crystal & symmetry & method & result \\
\hline
Ga$_{2}$AgNaS$_{4}$ & I$\bar{4}$ & r2SCAN+rVV10 & unit cell volume (16 atoms) 350.0 Å³ \\
Cu$_{6}$NiCo$_{3}$ & R3m & r2SCAN & volume of the unit cell (hexagonal axes) 333.9 Å³; number of formula units Z 3 \\
InGe$_{3}$N$_{3}$ & P2$_{1}$/m & r2SCAN & unit cell volume 1078 Å³; number of formula units Z 10; volume per atom 15.40 Å³ \\
Sn$_{2}$Pb$_{3}$ & Cmcm & r2SCAN & volume of the unit cell (Z = 4) 605.6 Å³; volume per atom 30.28 Å³ \\
CaGa2As2O7 & R32 & r2SCAN+rVV10 & unit-cell volume (hexagonal axes) 540.0 Å³; number of atoms in the cell 36 \\
LaFI$_{2}$ & P6$_{3}$/mmc & HSE06+D3 & unit-cell volume (8 atoms) 255.3 Å³; volume per atom 31.92 Å³ \\
CuSiS$_{3}$ & C2/m & r2SCAN+rVV10 & unit cell volume (20 atoms) 398.9 Å³ \\
ZnMg$_{2}$Se$_{2}$Te & Cmc2$_{1}$ & r2SCAN & conventional cell volume 651.8 Å³; number of formula units Z 4; volume per atom 27.16 Å³ \\
CdSiN$_{2}$ & Pna2$_{1}$ & r2SCAN & unit cell volume 189.4 Å³; number of formula units Z 4 \\
Ga$_{2}$B$_{3}$P$_{5}$ & Cm & PET-OMat-S (machine-learned potential) & unit cell volume 298.5 Å³; number of atoms in the cell 20 \\
SiO$_{2}$ & Ia$\bar{3}$d & r2SCAN & unit-cell volume (144 atoms) 2478 Å³ \\
NiCo$_{2}$TiSi$_{2}$ & Pmn2$_{1}$ & PBEsol & cell volume V 141.0 Å³; number of formula units Z 2 \\
Y2Pb2Sn & P4/mmm & r2SCAN & unit cell volume 146.2 Å³; number of formula units Z 1 \\
Cu$_{2}$Y$_{2}$Sr$_{2}$O$_{7}$ & Ima2 & r2SCAN & unit cell volume (Z = 4) 703.0 Å³ \\
La$_{2}$SrTe$_{2}$F$_{4}$ & I4/mmm & r2SCAN+SOC & cell volume 382.6 Å³; number of formula units Z 2 \\
Sn$_{6}$NiLu$_{2}$ & Cmmm & r2SCAN & unit cell volume 420.1 Å³; number of atoms in the cell 18 \\
InAuAsCl & R3m & PBEsol & unit-cell volume (hexagonal axes) 334.9 Å³; number of formula units Z 3 \\
GeReSi$_{17}$N$_{30}$H$_{11}$ & P1 & r2SCAN & cell volume 616.8 Å³; number of atoms in the cell 60 \\
Zr$_{4}$CAs$_{4}$ & I4/mmm & PBEsol & cell volume V (18 atoms) 462.1 Å³ \\
Ag$_{2}$Se & Cmce & LDA & cell volume V 226.2 Å³; number of formula units Z 4 \\
LiSnAsTe & I212121 & r2SCAN+rVV10 & volume of the unit cell (16 atoms) 466.7 Å³; volume per atom 29.17 Å³ \\
theta-Al$_{2}$O$_{3}$ & - & PBEsol & unit cell volume 188.6 Å³; number of formula units Z 4 \\
YKCs$_{2}$Br$_{6}$ & I4/mmm & r2SCAN & unit cell volume 814.4 Å³; number of atoms in the cell 20; volume per atom 40.72 Å³ \\
Ni$_{2}$PtCoSi$_{4}$ & I4mm & HSE06 & unit cell volume (16 atoms) 190.5 Å³ \\